Simulation summary

| Formula | Space group | Case | Functional | Remark | Result |
|---|---|---|---|---|---|
| Tm2Te3 | Fddd | - | r2SCAN+rVV10 | - | E(VB) − E(VB−1) 0.00 eV |
| MgAg2Ga | Fm-3m | - | r2SCAN | - | ωp 7.83 eV; Fermi velocity vF (rms) 13.8 ×10⁵ m/s; bulk resistivity × electron mean free path 11.3 ×10⁻¹⁶ Ω m² |
| K2CrHf2Se6 | C2/m | - | r2SCAN+rVV10 | - | mean K Bader volume 21.7 Å^3; mean Cr Bader volume 12.3 Å^3; mean Hf Bader volume 13.2 Å^3; mean Se Bader volume 34.5 Å^3 |
| La2Ir3Ga | R-3m | - | r2SCAN | - | Ir–Ga nearest-neighbor distance 2.62 Å; La–Ir nearest-neighbor distance 3.00 Å |
| LuBiO3 | C2/c | - | r2SCAN | - | computed minimum vertical gap between the valence and conduction bands 3.41 eV; computed band gap in the presence of spin-orbit coupling 3.02 eV |
| ordered Mg0.25Hg0.25Zn0.5Te | P3m1 | - | SCAN | - | computed direct gap Eg,dir 0.590 eV |
| Na3Sc3TeSe8 | R-3m | - | r2SCAN+rVV10 | - | zz component of the Na electric-field-gradient tensor in its principal axis system -0.179 ×10²¹ V/m²; asymmetry parameter η of the Na EFG tensor 0.42; unsigned quadrupole coupling constant (QCC) of Na 0.451 MHz; highest ν_NQR(Na) 0.232 MHz; zz component of the Sc electric-field-gradient tensor in its principal axis system 0.164 ×10²¹ V/m²; asymmetry parameter η of the Sc EFG tensor 0.50 |
| HgCdZn2S4 | I-42m | bands: hse06, direction: fastest, kelvin: 300, field: 100, length: 50 | ensemble Monte Carlo (on r2SCAN's valleys corrected by HSE06) | - | maximum electron drift velocity 1.90 10⁷ cm/s; field required for 90% of maximum electron velocity 45 kV/cm; electric field at peak electron drift velocity 58 kV/cm; electron drift velocity reduction from E_peak to 2E_peak 31 %; electron drift velocity vd at E = 100 kV/cm 1.46 10⁷ cm/s; ensemble-averaged electron energy at a field strength of 100 kV/cm 0.884 eV |
| TlHoSe2 | R-3m | - | r2SCAN+rVV10 | - | formation energy per atom -1.61 eV/atom |
| CrNi6Rh | P-6m2 | - | r2SCAN | - | ρλ product along the least favorable axis 12.2 ×10⁻¹⁶ Ω m²; spin polarization of the current 9 % |
| Tl2AgAsCl6 | I4/m | - | r2SCAN+rVV10 | - | As 4s-band center vs. VBM (occupied states) -10.03 eV; electron occupation of the 4p subshell per arsenic atom 2.2; electron occupation of the 3p subshell per chlorine atom 5.4; Cl 3p-band center vs. VBM (occupied states) -3.19 eV |
| EuThGe2O7 | C2 | - | r2SCAN | - | magnetization 0.47 T |
| Ti3In | I4/mmm | -1% uniaxial strain along [001] | MACE-MPA-0 (machine-learned potential) | - | lowest optical phonon frequency at Γ (imaginary shown as negative) 130.3 cm^-1 |
| 4H-carborundum | P63mc | Si-site Sr, site 2a at 0 0 0 | HSE06 | - | emission FWHM at room temperature for hole capture in charge state -2 0.43 eV |
| neltnerite (CaMn6SiO12) | - | - | r2SCAN+U shifted to the HSE06 gap | - | computed offset of the absorption onset above the band gap 0.20 eV; energy at which direct absorption first reaches 10 per micrometre 3.23 eV; direct contribution to the absorption coefficient at 589 nm 0.00 per μm; photovoltaic efficiency limit of a 0.5 μm film from direct optical transitions 13.6 % |
| BaCuO2 (barium cuprate) | P3121 | - | r2SCAN+U | the magnetic order is undecided | largest atomic magnetic moment 0.60 Bohr magnetons; magnetization 0.18 T; energy of the lowest non-ferromagnetic order relative to the ferromagnetic state 0.0 meV per magnetic atom |